With self-consistent phonons (a learned potential corrected by r²SCAN+rVV10, on DFT's structure as the potential relaxed it when warm), we obtain for AlS (space group R3m) a temperature from which it is stable by SCPH in a potential corrected to r2SCAN of 0.0 K, an anharmonicity σ, without zero-point motion, at 600 K by SCPH in a potential corrected to r2SCAN of 0.27, a static frequency of the softest mode that doubles the cell at 600 K by SCPH in a potential corrected to r2SCAN of 24 cm⁻¹, a static frequency of the lowest optical mode at Γ at 600 K by SCPH in a potential corrected to r2SCAN of 87 cm⁻¹, a static frequency of the lowest optical mode at Γ, if it's polar, at 600 K by SCPH in a potential corrected to r2SCAN of 87 cm⁻¹ and a lowest static frequency in the superlattice at 600 K by SCPH in a potential corrected to r2SCAN of 24 cm⁻¹.